Computed values

crystal & symmetry & system & functional & result \\
\hline
Mn$_{3}$SbTe$_{3}$ (11-20) surface & P6$_{3}$/m, No. 176 & outermost layer Te (out of MnTe), subsurface Mn (out of MnTe), Mn (out of MnTe), Te, Te (out of MnTe) and Mn & r2SCAN+rVV10 & work function 5.06 eV \\
Al$_{2}$SiO$_{5}$ (101)–Ag (111) interface & - & - & r2SCAN+rVV10 with HSE06 band edges & electron barrier 2.64 eV \\